Simulation summary

## SrWON2 (Cc)
rev-vdW-DF2 results
magnetic moment per formula unit: 0.00 μB